First-principles data

sodium niobium iodide Na2NbI6 (No. 148) | r2SCAN+rVV10 | unit cell volume (hexagonal axes) 985.8 Å³ | number of formula units Z 3 | volume per atom 36.51 Å³
MgInO(BO3) (Pnma) | r2SCAN | unit cell volume 298.5 Å³ | number of formula units Z 4 | volume per atom 10.66 Å³
CaC2N2Se2 (No. 15) | r2SCAN | unit cell volume 529.7 Å³ | number of atoms in the cell 28 | volume per atom 18.92 Å³
intermetallic Fe2PtNi9 (No. 164) | PET-OMat-S (machine-learned potential) | unit cell volume (Z = 1) 137.0 Å³
TaNb2MoW12 (Fmmm) | PET-OMat-S (machine-learned potential) | unit cell volume 1055 Å³ | number of formula units Z 4 | volume per atom 16.48 Å³
Hg2Mg3STe3Se (No. 6) | MACE-MPA-0 (machine-learned potential) | unit cell volume 642.8 Å³ | number of atoms in the cell 20
Al2GaPSb2 (No. 119) | PBEsol | unit cell volume (12 atoms) 309.1 Å³ | volume per atom 25.76 Å³
L12 Pt3Mn | r2SCAN | unit cell volume 59.79 Å³ | number of formula units Z 1
YNbN2O (No. 26) | r2SCAN+D3(BJ) | unit cell volume (Z = 2) 129.1 Å³
rubidium gold chloride RbAuCl4 (No. 15) | vdW-DF-cx | unit cell volume 696.2 Å³ | number of formula units Z 4
intermetallic WSn2 (No. 180) | PET-MAD-S 1.6 (machine-learned potential) | unit cell volume (9 atoms) 172.9 Å³
Lu (No. 194) | PBEsol | unit cell volume 55.05 Å³ | number of atoms in the cell 2
Sr7CaTa16O48 (Cm) | r2SCANh | unit cell volume 1875 Å³ | number of formula units Z 2
potassium niobium bismuth oxide K3Nb2BiO9 (No. 164) | optB88-vdW | unit cell volume (15 atoms) 206.2 Å³ | volume per atom 13.75 Å³
intermetallic Mo2Ru3Ir2Rh (No. 38) | r2SCAN | unit cell volume 225.3 Å³ | number of formula units Z 2
calcite-type AlBO3 | AM05 | unit cell volume (hexagonal axes) 239.2 Å³ | number of formula units Z 6 | volume per atom 7.972 Å³
praseodymium cobalt titanium oxide Pr2CoTiO6 (No. 225) | PET-OMat-S (machine-learned potential) | unit cell volume (40 atoms) 479.2 Å³
AlB2-type HfB2 (No. 191) | PBE | unit cell volume 29.88 Å³ | number of atoms in the cell 3
Ca3NP (Pnma) | PBEsol | unit cell volume (Z = 4) 406.9 Å³
lead zinc sulfide Pb3ZnS4 (No. 38) | MACE-MPA-0 (machine-learned potential) | unit cell volume 415.3 Å³ | number of formula units Z 2
jeppeite (K2Ti6O13) | optB88-vdW | unit cell volume (Z = 2) 537.6 Å³
Nb4CN3 (No. 10) | HSE06 | unit cell volume (Z = 1) 84.44 Å³
intermetallic Fe4CoMn (No. 6) | PET-OMat-S (machine-learned potential) | unit cell volume 67.90 Å³ | number of formula units Z 1
Lu2TaO4(AsO4) (I-4) | r2SCAN | unit cell volume (24 atoms) 279.6 Å³
β-MoGe2 (I4/mmm) | vdW-DF-cx | unit cell volume 91.02 Å³ | number of formula units Z 2
cubic CoGe | MACE-MPA-0 (machine-learned potential) | unit cell volume 99.14 Å³ | number of atoms in the cell 8
intermetallic Hf5NiIr4 (No. 63) | r2SCAN | unit cell volume (Z = 4) 702.8 Å³
Ba2CuZnGa2 (P-6m2) | r2SCAN | unit cell volume (6 atoms) 166.1 Å³
holmium niobium oxide HoNb3O6 (No. 182) | r2SCAN | unit cell volume 253.2 Å³ | number of formula units Z 2
Zn4S2SeTe (P4mm) | SCAN | unit cell volume 158.1 Å³ | number of atoms in the cell 8
SrAg2SnS3Se (No. 1) | PBEsol | unit cell volume 190.0 Å³ | number of formula units Z 1
zinc arsenide ZnAs2 (No. 33) | r2SCANh | unit cell volume (Z = 4) 279.2 Å³